| Formula | Space group | Method | Result |
|---|---|---|---|
| Ca2Br3Cl | C2/m | r²SCAN+rVV10 | Ca–Cl nearest-neighbor distance 2.75 Å; Ca–Br nearest-neighbor distance 2.87 Å |
| Ni7In2GaAs2 | C2/m | r2SCAN meta-GGA | Ni–As nearest-neighbor distance 2.31 Å; Ni–Ga nearest-neighbor distance 2.51 Å; Ni–In nearest-neighbor distance 2.51 Å; first-neighbor distance r(Ni–Ni) 2.51 Å |